Crystal & Symmetry & Method & Remark & Direct-transition absorption onset at α = 1 × 10⁴ cm⁻¹ [eV] & Calculated absorption threshold measured from the band-gap energy [eV] & Direct-transition absorption onset at α = 10 × 10⁴ cm⁻¹ [eV] & Direct absorption coefficient at 589 nm [per μm] & Theoretical maximum power conversion efficiency of a 0.5 μm thick solar cell from direct absorption [%] \\
\hline
pentasodium triphosphate & C2/c & r²SCAN shifted to the HSE06 gap & - & 7.53 & 0.96 & 8.43 & 0.00 & 0.0 \\
NaBa$_{4}$Al$_{2}$B$_{8}$O$_{18}$Br$_{3}$ & P4$_{2}$nm & r²SCAN shifted to the HSE06 gap & - & 6.07 & 1.07 & 7.06 & 0.00 & 0.0 \\
ordered Ba$_{0.5}$Sr$_{0.5}$WO$_{4}$ & I$\bar{4}$m2 & r²SCAN shifted to the HSE06 gap & - & 6.25 & 0.13 & 6.64 & 0.00 & 0.0 \\
RbPbMoF$_{6}$ & Imma & r²SCAN+U shifted to the HSE06 gap & - & 4.18 & 0.96 & 5.52 & 0.00 & 0.3 \\
CaPb2TeO6 & P21/c & r²SCAN shifted to the HSE06 gap+SOC & - & 4.03 & 0.00 & 4.22 & 0.00 & 0.0 \\
K$_{2}$SmTbO$_{4}$ & P2/m & r²SCAN shifted to the HSE06 gap & 4f levels left out & 5.48 & 0.15 & 5.68 & 0.00 & 0.0 \\
C$_{7}$H$_{14}$MnO$_{12}$ & P$\bar{1}$ & r²SCAN+U+rVV10 shifted to the HSE06 gap & - & 3.10 & 0.01 & 4.60 & 0.00 & 2.6 \\
brownmillerite Sr$_{2}$MnAlO$_{5}$ & - & r²SCAN+U shifted to the HSE06 gap & - & 3.08 & 0.22 & 3.68 & 0.00 & 3.5 \\
C$_{6}$H$_{9}$NO$_{5}$S & P2$_{1}$ & r²SCAN+rVV10 shifted to the HSE06 gap & - & 4.94 & 0.03 & 5.12 & 0.00 & 0.0 \\
cobalt(II) niobate & P4$_{2}$/mnm & r²SCAN+U shifted to the HSE06 gap & - & 3.19 & 0.04 & 3.66 & 0.00 & 2.8 \\
2,3-dihydroxysuccinic acid & P$\bar{1}$ & r²SCAN+rVV10 shifted to the HSE06 gap & - & 5.86 & 0.07 & 6.03 & 0.00 & 0.0 \\
RbMnW$_{2}$O$_{8}$ & C2/m & r²SCAN+U shifted to the HSE06 gap & - & 4.29 & 0.82 & 4.65 & 0.00 & 0.4 \\
meridianiite-type MgCrO$_{4}$·11H$_{2}$O & - & r²SCAN+rVV10 shifted to the HSE06 gap & - & 4.65 & 0.00 & 4.73 & 0.00 & 0.0 \\
C$_{13}$H$_{18}$N$_{2}$O$_{4}$S & P$\bar{1}$ & r²SCAN+rVV10 shifted to the HSE06 gap & - & 4.85 & 0.01 & 4.90 & 0.00 & 0.0 \\
Ba$_{2}$YCu$_{2}$F$_{11}$ & P3$_{2}$ & r²SCAN shifted to the HSE06 gap & - & 4.92 & 0.00 & 6.12 & 0.00 & 0.0 \\
PmHICl & R3m & r²SCAN+rVV10 shifted to the HSE06 gap & 4f levels left out & 4.43 & 0.10 & 4.49 & 0.00 & 0.0 \\
Cs$_{3}$TlCo$_{2}$F$_{8}$ & P$\bar{3}$m1 & r²SCAN+U shifted to the HSE06 gap & - & 5.15 & 0.06 & 5.79 & 0.00 & 0.0 \\
CaFeP$_{2}$O$_{7}$ & P2$_{1}$/c & r²SCAN+U shifted to the HSE06 gap & - & 5.74 & 1.62 & 7.27 & 0.00 & 0.0 \\
Rb$_{3}$H$_{2}$(BH$_{4}$) & Cmc2$_{1}$ & r²SCAN shifted to the HSE06 gap & - & 4.61 & 0.09 & 4.74 & 0.00 & 0.0 \\
Rb2Ce(BO3)2 & R-3m & r²SCAN shifted to the HSE06 gap & - & 3.34 & 0.22 & 3.88 & 0.00 & 1.9 \\
K$_{2}$LiBO$_{3}$ & C2 & r²SCAN shifted to the HSE06 gap & - & 6.47 & 0.94 & 7.88 & 0.00 & 0.0 \\
YCo$_{3}$O$_{6}$ & C2/m & r²SCAN+U shifted to the HSE06 gap & - & 4.24 & 0.08 & 4.37 & 0.00 & 0.0 \\
RbSc(AsO$_{4}$)F & Pna2$_{1}$ & r²SCAN shifted to the HSE06 gap & - & 6.57 & 0.28 & 7.03 & 0.00 & 0.0 \\
Li2Cu5Si4O14 & P-1 & r²SCAN shifted to the HSE06 gap & - & 4.12 & 0.04 & 4.31 & 0.00 & 0.0 \\